Calculated properties

Q: What does HSE give for AuSnY in P6<sub>3</sub>mc?
A: The calculated energy band gap is 0.0 eV.

Task: estimate the HSE result for a (110) film of VPt8 (about 12 Å thick, with Au for the outermost Pt).
Answer: calculated energy band gap 0.0 eV

Task: estimate the HSE result for C<sub>5</sub>H<sub>9</sub>NO<sub>2</sub> in P2<sub>1</sub>2<sub>1</sub>2<sub>1</sub>.
Answer: calculated energy band gap 6.8 eV

Task: estimate the r2SCAN+rVV10 result for C<sub>7</sub>H<sub>4</sub>Cu<sub>2</sub>N<sub>6</sub> in P2<sub>1</sub>2<sub>1</sub>2<sub>1</sub>.
Answer: calculated energy band gap 1.8 eV

Task: estimate the HSE result for ScInS2 in P-3m1 (remark: doubtful).
Answer: calculated energy band gap 0.3 eV

Q: What does r²SCAN give for ordered Sr<sub>0.5</sub>Ca<sub>0.5</sub>S in P4/mmm (biaxially strained by +1.5% in the (001) plane)?
A: The calculated energy band gap is 2.9 eV.

Q: What does HSE give for FeKNiO<sub>8</sub>P<sub>2</sub> in P2<sub>1</sub>/c?
A: The calculated energy band gap is 3.6 eV.

Task: estimate the HSE result for C<sub>16</sub>H<sub>15</sub>NO<sub>5</sub>S in P-1.
Answer: calculated energy band gap 3.7 eV